DFT results

DFT (r2SCAN) predicts that Al3Ge (P63/mmc) has a unit cell volume of 132.2 Å³ and a number of formula units Z of 2.
PBE+D3(BJ) gives vanadium(II) bromide (VBr2) (P-3m1) (remark: not the ground state) a unit cell volume of 74.57 Å³, a number of formula units Z of 1 and a volume per atom of 24.86 Å³.
DFT (LDA) gives nickel (Ni) (Im-3m) a unit cell volume (2 atoms) of 20.31 Å³.
r²SCAN+SOC gives La4Y2Si3Se3 (C2/m) a unit cell volume (24 atoms) of 679.4 Å³ and a volume per atom of 28.31 Å³.
DFT-PBEsol gives CuI3Li2 (P-3m1) a unit cell volume of 146.1 Å³ and a number of atoms in the cell of 6.
DFT (r2SCAN) predicts that Na2NpPd2S4 (C2/m) has a unit cell volume of 368.3 Å³, a number of atoms in the cell of 18 and a volume per atom of 20.46 Å³.
vdW-DF-C09 predicts that L12 InPt3 (Pm-3m) has a unit cell volume of 64.40 Å³, a number of atoms in the cell of 4 and a volume per atom of 16.10 Å³.
DFT-PBEsol predicts that Mo4N3 (I4/mmm) has a unit cell volume of 150.1 Å³ and a number of formula units Z of 2.
DFT (r2SCAN) predicts that Co2Ge2ScZn (P-3m1) has a unit cell volume of 86.28 Å³ and a number of formula units Z of 1.
rev-vdW-DF2 predicts that ruthenium diselenide (RuSe2) (P6_3/mmc) has a unit cell volume of 121.4 Å³, a number of atoms in the cell of 6 and a volume per atom of 20.23 Å³.
SevenNet-0 (machine-learned potential) gives PbSe2Ta (P-6m2) a unit cell volume of 99.78 Å³ and a number of atoms in the cell of 4.
PET-MAD-S 1.6 (machine-learned potential) gives GeLa4Mg3 (P4/mmm) a unit cell volume of 242.1 Å³ and a number of formula units Z of 1.
PET-OMAD-S (machine-learned potential) predicts that CNb2Si (P4/mmm) has a unit cell volume (Z = 1) of 55.35 Å³.
hybrid DFT (HSE06) gives lithium nitride (Li3N) (P6/mmm) a unit cell volume (4 atoms) of 42.96 Å³.
DFT-PBE predicts that GaNbC2 (R3m) has a unit cell volume (hexagonal axes) of 165.7 Å³ and a number of atoms in the cell of 12.
r²SCAN+D4 predicts that Br2Cl6ISb (C2) has a unit cell volume of 712.6 Å³ and a number of formula units Z of 2.
DFT (r2SCAN) predicts that Nb6NiSn2 (P-62m) has a unit cell volume (9 atoms) of 164.9 Å³.
HSE06+D3 gives Cl2Hg3O2 (I2_13) a unit cell volume of 629.2 Å³ and a number of atoms in the cell of 28.
DFT (r2SCAN) gives AlAu6Sr (R-3m) a unit cell volume (hexagonal axes, Z = 3) of 524.4 Å³ and a volume per atom of 21.85 Å³.
AM05 predicts that GaIn3Se2Te2 (C2) has a unit cell volume (16 atoms) of 464.0 Å³.
AM05 predicts that Ga4AlAsSb4 (R3m) has a unit cell volume (hexagonal axes, 30 atoms) of 832.1 Å³.
r²SCAN+D3(BJ) gives pyrite-type N2Si a unit cell volume (12 atoms) of 86.73 Å³.
PET-OMAD-S (machine-learned potential) predicts that wolframite-type scandium niobate has a unit cell volume (Z = 2) of 138.1 Å³ and a volume per atom of 11.51 Å³.
DFT-PBEsol gives Au3Cu2 (I4/mmm) a unit cell volume of 147.8 Å³ and a number of formula units Z of 2.
PET-OMat-S (machine-learned potential) gives NiSeTe (P3m1) a unit cell volume (3 atoms) of 61.24 Å³ and a volume per atom of 20.41 Å³.
hybrid DFT (HSE06) predicts that La2Cu2Sn (Immm) has a unit cell volume of 240.8 Å³ and a number of formula units Z of 2.
HSEsol gives SiTe4Zn2 (I-42m) a unit cell volume of 414.3 Å³, a number of formula units Z of 2 and a volume per atom of 29.59 Å³.
DFT-PBE gives Hg3SeTe5Zn3 (P31m) a unit cell volume of 388.6 Å³ and a number of formula units Z of 1.
PET-OMAD-S (machine-learned potential) predicts that GeMoSi (Fdd2) has a unit cell volume (Z = 8) of 336.8 Å³.
DFT-PBEsol predicts that MnPd4Ag (P4/mmm) has a unit cell volume of 176.5 Å³, a number of atoms in the cell of 12 and a volume per atom of 14.71 Å³.
DFT (r2SCAN) gives magnesium metagermanate (MgGeO3) (Ibca) a unit cell volume (80 atoms) of 788.8 Å³.
DFT (r2SCAN) gives AlAs2B2GaP2 (Pm) a unit cell volume (8 atoms) of 136.3 Å³.